Simulation summary

orthorhombic Ag4Au3 [Immm] (+3.6% [010] uniaxial strain, lateral dimensions fixed) was studied in DFT (LDA), where its DOS within ~0.2 eV of EF equals 0.253 states/eV per atom.

orthorhombic CGe3Si3Sn [Amm2] was studied in DFT-HSE06, where its DOS within ~0.2 eV of EF equals 0.199 states/eV per atom.

PtPd3Ge2Si2 [Amm2] was studied in LAK, where its DOS within ~0.2 eV of EF equals 0.205 states/eV per atom.

Within DFT-r2SCAN, the (11-20) surface of Ru6Pt [R-3m] (4.0 Å film) (remark: doubtful) is found to have a DOS within ~0.2 eV of EF of 1.242 states/eV per atom.

WC-type molybdenum mononitride was studied in rSCAN, where its DOS within ~0.2 eV of EF equals 0.538 states/eV per atom and its average electron speed at the Fermi level equals 6.362 10⁵ m/s.

Within WC, tetragonal CdRh5 [P4/mmm] ([110] axis strained uniaxially by +1.2%) is found to have a DOS within ~0.2 eV of EF of 1.342 states/eV per atom.

orthorhombic BaY [Pmmn] was studied in DFT-HSE06, where its DOS within ~0.2 eV of EF equals 1.206 states/eV per atom and its average electron speed at the Fermi level equals 2.623 10⁵ m/s.

Within vdW-DF-cx, the (10-10) surface of Sc3RhAl3Si2 [P-62m] (22.8 Å film) is found to have a DOS within ~0.2 eV of EF of 0.378 states/eV per atom.